Simulation summary

orthorhombic Ni2BaGe [#63]
functional: r²SCAN, for the best-conducting or the mean polarisation
remark: above a zero of ε1 at 1.20 eV that is too damped to count
first plasmon energy E_p (best-conducting or mean polarisation): 10.86 eV

tetragonal ZnBaSb2 [#139]
functional: r²SCAN, for the best-conducting or the mean polarisation
first plasmon energy E_p (best-conducting or mean polarisation): 12.08 eV

monoclinic Nb5N7 [#12]
functional: r²SCAN, for the best-conducting or the mean polarisation
first plasmon energy E_p (best-conducting or mean polarisation): 14.98 eV

hexagonal BaGe3 [#194], wavelength: 633, thickness: 10
functional: PBEsol, for the best-conducting or the mean polarisation
first plasmon energy E_p (best-conducting or mean polarisation): 11.83 eV

tetragonal Bi3Ba2Li [#107], wavelength: 1064, thickness: 10
functional: PBE, for the best-conducting or the mean polarisation
first plasmon energy E_p (best-conducting or mean polarisation): 9.13 eV

tetragonal Ga2ZnPt2Si [#115], wavelength: 532, thickness: 10
functional: PBEsol, for the best-conducting or the mean polarisation
first plasmon energy E_p (best-conducting or mean polarisation): 15.71 eV

orthorhombic AlZnCa [#62]
functional: r²SCAN, for the best-conducting or the mean polarisation
first plasmon energy E_p (best-conducting or mean polarisation): 12.43 eV

orthorhombic AlYC [#63]
functional: r²SCAN+rVV10, for the best-conducting or the mean polarisation
first plasmon energy E_p (best-conducting or mean polarisation): 16.76 eV

hexagonal Cu2SrSi [#194]
functional: r²SCAN, for the best-conducting or the mean polarisation
first plasmon energy E_p (best-conducting or mean polarisation): 12.30 eV

InTa2S4 [P3m1], wavelength: 633, thickness: 10
functional: r²SCAN+rVV10, for the best-conducting or the mean polarisation
first plasmon energy E_p (best-conducting or mean polarisation): 21.04 eV

tetragonal Y2LiSi2 [#127]
functional: r²SCAN, for the best-conducting or the mean polarisation
first plasmon energy E_p (best-conducting or mean polarisation): 14.52 eV

orthorhombic Ir2Lu3Ge3 [#63]
functional: r²SCAN, for the best-conducting or the mean polarisation
remark: above a zero of ε1 at 1.50 eV that is too damped to count
first plasmon energy E_p (best-conducting or mean polarisation): 17.51 eV

TiP-type ZrP
functional: r²SCAN, for the best-conducting or the mean polarisation
remark: above a zero of ε1 at 1.88 eV that is too damped to count
first plasmon energy E_p (best-conducting or mean polarisation): 18.91 eV

trigonal ZrHfSiBr2 [#156]
functional: r²SCAN+rVV10, for the best-conducting or the mean polarisation
first plasmon energy E_p (best-conducting or mean polarisation): 18.85 eV

KBaCu2As2 [P-3m1], wavelength: 633, thickness: 10
functional: r²SCAN, for the best-conducting or the mean polarisation
remark: above a zero of ε1 at 2.19 eV that is too damped to count
first plasmon energy E_p (best-conducting or mean polarisation): 11.65 eV

hexagonal InSc2N [#194]
functional: r²SCAN+rVV10, for the best-conducting or the mean polarisation
first plasmon energy E_p (best-conducting or mean polarisation): 13.04 eV

orthorhombic Pt3Sb2 [#72]
functional: r²SCAN, for the best-conducting or the mean polarisation
first plasmon energy E_p (best-conducting or mean polarisation): 16.48 eV

Ca3Cd2 [P4/mbm], wavelength: 633, thickness: 10
functional: PBE, for the best-conducting or the mean polarisation
first plasmon energy E_p (best-conducting or mean polarisation): 8.38 eV